{"compound": "K2AuLiTe2", "space_group": "C2/m", "method": "PBEsol+D3(BJ)", "volume of the unit cell [Å³]": 391.1, "number of atoms in the cell": 12}
{"compound": "Y2RuCo3", "space_group": "No. 166", "method": "HSE", "volume of the unit cell (hexagonal axes, Z = 3) [Å³]": 307.1, "volume per atom [Å³]": 17.06}
{"compound": "Na2Se5", "space_group": "C2/m", "method": "HSE", "volume of the unit cell (14 atoms) [Å³]": 355.9, "volume per atom [Å³]": 25.42}
{"compound": "simple cubic Sn", "method": "GGA-PBE", "volume of the unit cell (1 atom) [Å³]": 29.17}